| crystal | space group | method | E_form [eV atom⁻¹] |
|---|---|---|---|
| MgSrGe | Pnma | r2SCAN | -0.63 |
| Ir4KAs3 | P4/mmm | r2SCAN | -0.29 |
| Mo3Ta | P4/mmm | PET-OMat-S (machine-learned potential) | -0.12 |
| BiAsI2Br4 | P-1 | r²SCAN+D4 | -0.54 |
| PBrCl8 | Cm | r²SCAN+D4 | -0.52 |
| TaNdN2 | P63/mmc | PBE | -1.16 |
| LaMgFeH7 | R-3m | r2SCAN | -0.43 |
| Ir3ZrB | Pm-3m | r2SCAN | -0.62 |
| TaScS4 | P2/c | r²SCAN+rVV10 | -1.45 |
| NiFe4P | Cmmm | r2SCAN | -0.10 |
| AuHgTeI | Pbcm | r²SCAN+rVV10 | -0.14 |
| Ag3KS2 | C2/m | r2SCAN | -0.49 |